Calculated properties

| Compound | Space group | Functional | Result |
|---|---|---|---|
| Pb₂Hf₅B₈ | C2/m, #12 | r2SCAN meta-GGA | unit cell volume (Z = 2) 396.9 Å³; volume per atom 13.23 Å³ |
| Ru₃Ta₅ | P4/mmm, #123 | DFT-LDA | conventional cell volume 126.2 Å³; number of atoms in the cell 8 |
| Ti₂CaBaO₆ | Amm2, #38 | PBEsol+U | volume of the conventional unit cell (20 atoms) 243.8 Å³ |
| MgGeF₆ | R3̄, #148 | r2SCAN meta-GGA | cell volume V (hexagonal axes) 285.1 Å³; number of formula units Z 3; volume per atom 11.88 Å³ |
| ZrHfBe₄ | C2/m, #12 | DFT (PBEsol) | cell volume 156.9 Å³; number of formula units Z 2 |
| FeZn2 | I4/mmm | DFT (PBEsol) | cell volume V (6 atoms) 76.04 Å³ |
| AlCuNI | R3m, #160 | DFT (PBEsol) | unit-cell volume (hexagonal axes) 216.4 Å³; number of atoms in the cell 12; volume per atom 18.03 Å³ |
| CuPdCoFe | Pmmm, #47 | DFT (PBEsol) | cell volume V 48.62 Å³; number of atoms in the cell 4 |